## NbSeS in P3m1
rev-vdW-DF2 results
unit-cell volume: 242.9 Å³
number of formula units Z: 4
volume per atom: 20.24 Å³